[DFT (r2SCAN)] CaRhCuSi2 [I-4m2]: Drude plasma energy ħΩ_p = 5.00 eV, rms band velocity at the Fermi level = 5.66 ×10⁵ m/s, λ × ρ0 = 12.1 ×10⁻¹⁶ Ω m², minimum plasma energy ħω_p = 4.95 eV, plasma frequency along the direction where it is highest = 5.10 eV, figure of merit ρλ along the optimal transport axis = 12.0 ×10⁻¹⁶ Ω m²
[GW (G0W0@HSE06)] Li3YAs2 [No. 164]: computed bandgap energy = 0.94 eV
[DFT (r2SCAN)] LaFe3Si2 [No. 194]: incompressibility = 114 GPa
[DFT (r2SCAN)] SrFe3Ge2 [No. 194]: shear modulus G = 49.6 GPa, elastic modulus = 124 GPa, Poisson's ratio ν = 0.24, crystallographic density Dx = 6.26 g/cm³, bulk modulus of elasticity = 79.3 GPa, A^U = 0.15
[DFT (r2SCAN)] OsSbSe [No. 14], neutral osmium-site vacancy, Os-rich growth conditions: formation enthalpy = 2.33 eV
[r2SCAN+rVV10] C(001) (diamond structure) with a Pt(001) overlayer: metal–substrate distance = 1.87 Å
[DFT (r2SCAN)] LiCrAsO [No. 51]: Cr 3d PDOS per atom integrated over occupied states = 4.7, barycentre of the filled part of the Cr 3d band referenced to the Fermi energy = -2.50 eV, As 4s PDOS per atom integrated over occupied states = 1.7, barycentre of the filled part of the As 4s band referenced to the Fermi energy = -10.72 eV, As 4p PDOS per atom integrated over occupied states = 3.7, barycentre of the filled part of the As 4p band referenced to the Fermi energy = -2.54 eV
[DFT (r2SCAN)] BeGeSb2 [No. 122] (remark: without LO-TO splitting): highest Γ-point phonon frequency = 496 1/cm
[DFT (r2SCAN)] BeH2 [P42/mnm], (201) surface: surface energy σ = 0.05 J/m^2
[r2SCAN+U] Ba2CoRuO6 [No. 12]: ΔEf = -2.13 eV per atom
[WC] Ti2Ru [P-3m1]: magnetization M = 0.24 μ_B/atom
[DFT (r2SCAN)] In1.5Ga0.5O3 [R-3c], random alloy: atomic volume = 12.0 Å3/atom
[hybrid DFT (HSE06)] RaY2CoO5 [Immm]: computed minimum direct band gap = 3.53 eV, computed energy gap including spin-orbit interaction = 3.54 eV
[DFT-LDA] RhCo4Ni [No. 156]: mean density of states in a window of roughly ±0.2 eV centred on EF = 1.206 states/eV per atom, DOS spin polarization near EF = -20.01 %, maximum local spin moment = 1.598 μB
[DFT (r2SCAN)] AgZn8Ga6 [R-3]: EFG Vzz (Ag) = -1.54 ×10²¹ V/m², η of the EFG at Ag = 0.00, EFG Vzz (Ga) = -4.69 ×10²¹ V/m², η of the EFG at Ga = 0.57, absolute value of eQV_zz/h at the gallium nucleus = 19.4 MHz, highest Ga NQR frequency = 10.2 MHz
[r2SCAN+rVV10 with HSE06 band edges] film of Fd-3m SrPd2(110) on Fd-3m MgAl2O4(110) (remark: this method failed a lab check: a barrier's change between two metals on one substrate): n-type SBH = 3.19 eV, p-type SBH = 4.08 eV
[r2SCAN+rVV10] RbLaSiS4 [No. 62]: ΔEf = -1.72 eV per atom
[hybrid DFT (HSE06)] monoclinic HfO2 [No. 14], carbon atom occupying an oxygen lattice site next to interstitial copper (remark: C_O–Cu_i(+7) may not be converged; C_O–Cu_i(+5) may not be converged; a level of C_O–Cu_i may be missing): (7+/5+) charge transition level above the VBM = 1.90 eV, (7+/5+) charge transition level below the CBM = 3.79 eV
[hybrid DFT (HSE06)] Ca2ScSbO6 [No. 14], silicon atom occupying an antimony lattice site: (0/−) charge transition level above the VBM = 1.29 eV, (0/−) charge transition level below the CBM = 4.49 eV
[DFT (r2SCAN)] La3Ni13B2 [No. 191]: elastic modulus c11 = 238 GPa, elastic modulus c12 = 106 GPa, elastic modulus c13 = 100 GPa, elastic modulus c33 = 271 GPa, elastic modulus c44 = 65.0 GPa
[r2SCAN+U] FeV6Sb3O24 [No. 146]: shear modulus G = 28.5 GPa, elastic modulus = 66.7 GPa, Poisson's ratio ν = 0.17, crystallographic density Dx = 3.47 g/cm³, bulk modulus of elasticity = 33.7 GPa, A^U = 0.57
[DFT (r2SCAN)] YPtZnGe2 [I-4m2]: unscreened Drude ħω_p = 4.32 eV, lowest of the three principal unscreened plasma energies = 3.77 eV, lowest bulk plasmon energy = 16.01 eV, interband transition threshold = 0.47 eV, αs (opaque sample) = 45 %, T_lum (film thickness 10 nm) = 26 %
[DFT (PBEsol)] RhAsS [No. 198]: ΔEf = -0.72 eV per atom
[hybrid DFT (HSE06)] Au2Ni2TeO6 [No. 12], fixed Ag2Ni2TeO6 cell: computed bandgap energy = 0.00 eV